DFT results

WSe2 on Mo0.25W0.75Se2 by r²SCAN+rVV10 with HSE06 band edges (remark: this method failed a lab check: barrier for holes) -> E<sub>v</sub>(Mo<sub>0.25</sub>W<sub>0.75</sub>Se<sub>2</sub>) - E<sub>v</sub>(WSe<sub>2</sub>) -0.090 eV
SiH/Bi<sub>2</sub>Se<sub>3</sub> vdW heterojunction by r²SCAN+rVV10 with HSE06 band edges (remark: unreliable, as it has next to no gap; this method failed a lab check: barrier for holes) -> E<sub>v</sub>(Bi<sub>2</sub>Se<sub>3</sub>) - E<sub>v</sub>(SiH) -0.771 eV
PtTeS/ZrS<sub>2</sub> vdW heterojunction by r²SCAN+rVV10 with HSE06 band edges (remark: this method failed a lab check: barrier for holes) -> E<sub>v</sub>(ZrS<sub>2</sub>) - E<sub>v</sub>(PtTeS) -0.494 eV
SnS<sub>2</sub>/TiNBr vdW heterojunction by r²SCAN+rVV10 with HSE06 band edges (remark: this method failed a lab check: barrier for holes) -> E<sub>v</sub>(TiNBr) - E<sub>v</sub>(SnS<sub>2</sub>) 0.437 eV